HSE06+D3(BJ) run on zirconium vanadium bromide (ZrVBr6) (space group P-31m, trigonal) finished: volume of the conventional unit cell (8 atoms) = 230.5 Å³, volume per atom = 28.82 Å³
r²SCAN run on potassium silver bromide (K2AgBr5) (space group I4mm, tetragonal) finished: volume of the conventional unit cell (16 atoms) = 532.3 Å³, volume per atom = 33.27 Å³
GGA-PBEsol run on AlB3N3As (space group Cm) finished: unit cell volume (16 atoms) = 166.7 Å³
r²SCAN run on Au4Zn (space group I4/mmm) finished: unit cell volume = 168.0 Å³, number of atoms in the cell = 10, volume per atom = 16.80 Å³
r2SCAN+D3(BJ) run on Y2CBr2 (space group R-3m, rhombohedral) finished: unit cell volume (hexagonal axes) = 354.7 Å³, number of formula units Z = 3, volume per atom = 23.65 Å³
r²SCAN run on LaBC (space group I4mm, tetragonal) finished: unit cell volume = 114.1 Å³, number of formula units Z = 2
SevenNet-0 (machine-learned potential) run on Cu4InAu3Sn4 intermetallic (space group I-42m, tetragonal) finished: cell volume = 490.5 Å³, number of atoms in the cell = 24, volume per atom = 20.44 Å³
r²SCAN run on Zr12Ta5C16O2 (space group P-3m1) finished: unit cell volume = 432.9 Å³, number of formula units Z = 1
GGA-PBEsol run on CdSe2O5 (space group C2/c, monoclinic) finished: cell volume (32 atoms) = 479.9 Å³
r²SCAN run on scandium molybdenum boride (ScMoB4) (space group P6/mmm, hexagonal) finished: cell volume V (6 atoms) = 55.20 Å³
r2SCAN+D3(BJ) run on Cs6B2S5O (space group Pm) finished: conventional cell volume (Z = 1) = 660.7 Å³
GGA-PBEsol run on Sn6Ge2SSe5Te2 (space group Pm) finished: unit cell volume = 415.3 Å³, number of formula units Z = 1
r²SCAN run on CoBe16Sn7Ge8As32 (space group P-4, tetragonal) finished: volume of the unit cell (64 atoms) = 1327 Å³
GFN1-xTB (tight binding) run on ordered Sn0.25Ge0.125Si0.625 (space group Cm, monoclinic) finished: unit cell volume (16 atoms) = 389.0 Å³
r2SCAN+rVV10 run on ZrTi2S5Se (space group Cm, monoclinic) finished: volume of the unit cell (Z = 2) = 380.3 Å³
r²SCAN run on cesium rubidium yttrium fluoride (CsRbYF5) (space group C2221, orthorhombic) finished: volume of the unit cell = 636.5 Å³, number of atoms in the cell = 32, volume per atom = 19.89 Å³
LDA run on InBNP (space group P-6m2, hexagonal) finished: cell volume (Z = 1) = 66.87 Å³, volume per atom = 16.72 Å³
GGA-PBE run on vanadium niobium nitride (VNb2N3) (space group P-6m2, hexagonal) finished: unit cell volume (6 atoms) = 61.74 Å³, volume per atom = 10.29 Å³
TM run on Ta4VMo (space group Amm2) finished: unit cell volume (Z = 2) = 201.0 Å³
r2SCAN+rVV10 run on Bi2FeTe5 (space group P-3m1) finished: unit cell volume = 754.6 Å³, number of atoms in the cell = 24, volume per atom = 31.44 Å³
r²SCAN run on vanadium oxide (V2O3) (space group Fddd, orthorhombic) finished: unit cell volume = 824.0 Å³, number of atoms in the cell = 80
r²SCAN run on cesium mercury carbide (Cs2Hg3C22) (space group P2/m, monoclinic) finished: unit-cell volume = 766.3 Å³, number of formula units Z = 2
r²SCAN run on CrAl3 intermetallic (space group I4/mmm, tetragonal) finished: cell volume (16 atoms) = 236.2 Å³
r²SCAN run on Mg6Hf2N6ClF (space group Fm-3m, cubic) finished: cell volume (Z = 4) = 717.4 Å³, volume per atom = 11.21 Å³
PET-OMAD-S (machine-learned potential) run on ordered Cd0.25Hg0.75O (space group Pm-3m, cubic) finished: unit cell volume = 110.5 Å³, number of atoms in the cell = 8, volume per atom = 13.82 Å³
HSEsol run on barium silver phosphide (BaAgP) (space group P-6m2, hexagonal) finished: volume of the conventional unit cell (Z = 1) = 75.84 Å³, volume per atom = 25.28 Å³
r2SCAN+rVV10 run on yttrium ruthenium antimonide (Y6RuSb2) (space group P-62m, hexagonal) finished: unit cell volume (9 atoms) = 243.4 Å³
HSE06+D3 run on AgHg3Te3I (space group Cm) finished: unit cell volume (Z = 4) = 1076 Å³, volume per atom = 33.61 Å³
r²SCAN run on titanium tungsten nitride (TiWN2) (space group P-6m2, hexagonal) finished: unit cell volume (Z = 1) = 39.59 Å³, volume per atom = 9.898 Å³
GGA-PBE run on Ti3B2Si (space group P63/mmc, hexagonal) finished: unit cell volume (Z = 2) = 157.9 Å³
r²SCAN run on Ag5BS4 (space group Pmmn, orthorhombic) finished: unit cell volume = 369.6 Å³, number of formula units Z = 2, volume per atom = 18.48 Å³
r²SCAN run on Hf5CrCo4 intermetallic (space group P4/mmm, tetragonal) finished: unit cell volume (10 atoms) = 161.6 Å³, volume per atom = 16.16 Å³